Crystal & Symmetry & Functional & Remark & Result \\
\hline
MgCu$_2$TiTe$_4$ & #38 & CHGNet 0.3.0 (machine-learned potential) & - & unit cell volume 467.3 Å³; number of atoms in the cell 16 \\
ordered Mo$_{0.5}$W$_{0.5}$S$_{0.5}$Se$_{1.5}$ & #156 & GFN1-xTB (tight binding) & doubtful: it relaxed to a cell whose proportions differ from the given one's by over 8% & volume of the unit cell 112.4 Å³; number of atoms in the cell 6 \\
TaW$_6$Co & #123 & SevenNet-0 (machine-learned potential) & - & cell volume V 126.5 Å³; number of atoms in the cell 8; volume per atom 15.82 Å³ \\
Li$_4$SrP$_2$ & #166 & r²SCAN & - & cell volume V (hexagonal axes, 21 atoms) 373.8 Å³ \\
YIrCu & #74 & r²SCAN & - & unit cell volume 203.8 Å³; number of atoms in the cell 12 \\
AlRhO$_3$ & #12 & r²SCAN & - & volume of the conventional unit cell (Z = 4) 211.0 Å³ \\
RaRu$_2$O$_6$ & #162 & r²SCAN & - & unit cell volume (Z = 1) 140.4 Å³ \\
Rb$_4$CeY$_3$Te$_8$ & #166 & r²SCAN+rVV10 & - & conventional cell volume (hexagonal axes, Z = 3) 1802 Å³ \\
Pt$_2$Al & #139 & EAM (force field) & doubtful: it relaxed to a cell whose proportions differ from the given one's by over 8% & conventional cell volume (6 atoms) 90.95 Å³ \\
AlInP$_2$ & #123 & SevenNet-l3i5 (machine-learned potential) & - & unit cell volume 74.92 Å³; number of formula units Z 1; volume per atom 18.73 Å³ \\
NiV$_2$N$_2$ & #139 & r²SCAN & - & cell volume 95.40 Å³; number of atoms in the cell 10 \\
Ni$_3$PdSi$_4$ & #6 & r²SCAN & - & unit cell volume 101.2 Å³; number of formula units Z 1; volume per atom 12.65 Å³ \\